First-principles data

Task: estimate the r2SCAN+rVV10 result for Na2SnO3 [C2/m].
Answer: oxidation limit against Na 3.01 V, reduction limit against Na 0.31 V, capacity for Na of the first step of oxidation 252 mAh/g, capacity for Na of the first step of reduction 252 mAh/g and width of the voltage window against Na 2.70 V

Task: estimate the r2SCAN+rVV10 result for SnNa8O6 [R-3, No. 148] (remark: the crystal is unstable).
Answer: oxidation limit against Na 1.42 V, reduction limit against Na 0.69 V and width of the voltage window against Na 0.73 V